Computed values

formula & symmetry & method & remark & result \\
\hline
strontium hafnium nitride SrHfN$_{2}$ & P4/nmm, #129 & r2SCAN meta-GGA & - & total magnetic moment 0.00 μB/formula unit \\
iron platinum silicide FePt$_{5}$Si & P4/mmm, #123 & r2SCAN meta-GGA & - & magnetic moment 0.00 μB/formula unit \\
Sr2MgH6 & P-3m1 & r²SCAN+rVV10 & - & magnetic moment 0.00 μB per formula unit \\
NaTi5Se8 & C2/m & r2SCAN meta-GGA & - & net magnetic moment 3.98 μB/formula unit \\
manganese aluminum titanium oxide MnAl$_{2}$TiO$_{6}$ & R3, #146 & HLE17 & not the ground state & total moment μ$_{tot}$ 5.0 μB per formula unit \\
gallium tin oxide Ga$_{2}$SnO$_{4}$ & Ama2, #40 & r2SCAN meta-GGA & - & magnetic moment 0.00 μB per formula unit \\
copper zirconium sulfide CuZr$_{2}$S$_{4}$ & Fd$\bar{3}$m, #227 & r2SCAN meta-GGA & - & net magnetic moment 0.00 μB per formula unit \\
sodium aluminum selenide NaAlSe$_{2}$ & C2/c, #15 & r²SCAN+rVV10 & - & magnetic moment 0.00 μB per formula unit \\
lithium aluminum fluoride LiAlF$_{4}$ & C2/c, #15 & HSE06 hybrid DFT & - & magnetic moment 0.00 μB per formula unit \\
intermetallic V$_{3}$CrFe$_{2}$ & P4/mmm, #123 & r2SCAN meta-GGA & - & total magnetic moment 1.4 μB per formula unit \\
RaBa3Ta2O9 & P-3c1 & r²SCAN+rVV10 & - & magnetic moment 0.00 μB/formula unit \\
vanadium iron sulfide V$_{4}$FeS$_{8}$ & F$\bar{4}$3m, #216 & r2SCAN meta-GGA & - & total moment μ$_{tot}$ 10.00 μB per formula unit \\